{"compound": "BeRbI3", "space_group": "C2/m", "method": "HSE06", "unit-cell volume [Å³]": 827.7, "number of atoms in the cell": 20}
{"compound": "BiCu4Sr4Sb3", "space_group": "Imm2", "method": "PET-OMat-S (machine-learned potential)", "unit-cell volume (Z = 2) [Å³]": 644.5}
{"compound": "WTi", "space_group": "P4/mmm", "method": "PBE", "unit-cell volume (Z = 1) [Å³]": 33.06}
{"compound": "PbAgLa", "space_group": "P6_3mc", "method": "OFR2", "unit-cell volume (6 atoms) [Å³]": 159.8, "volume per atom [Å³]": 26.64}
{"compound": "Pd8Os", "space_group": "I4/mmm", "method": "HSE06", "remark": "doubtful", "unit-cell volume [Å³]": 269.7, "number of formula units Z": 2}
{"compound": "BeLi2Si", "space_group": "R-3m", "method": "r2SCAN", "unit-cell volume (hexagonal axes, Z = 6) [Å³]": 339.6}
{"compound": "Na2CoAlO4", "space_group": "C2/m", "method": "r2SCAN+U", "unit-cell volume (Z = 2) [Å³]": 149.4, "volume per atom [Å³]": 9.340}
{"compound": "ZnRh2Mg", "space_group": "Fm-3m", "method": "r2SCAN", "unit-cell volume [Å³]": 222.9, "number of formula units Z": 4, "volume per atom [Å³]": 13.93}
{"compound": "Ga3Cu3S3Te2Se", "space_group": "P31m", "method": "rVV10", "unit-cell volume (12 atoms) [Å³]": 278.5}
{"compound": "dhcp aluminum", "method": "SCAN", "unit-cell volume (4 atoms) [Å³]": 64.73}
{"compound": "MoSiO5", "space_group": "P4/n", "method": "r2SCAN", "unit-cell volume [Å³]": 171.2, "number of formula units Z": 2}
{"compound": "Sn6Mn6Sc", "space_group": "P6/mmm", "method": "SevenNet-0 (machine-learned potential)", "unit-cell volume [Å³]": 227.5, "number of atoms in the cell": 13, "volume per atom [Å³]": 17.50}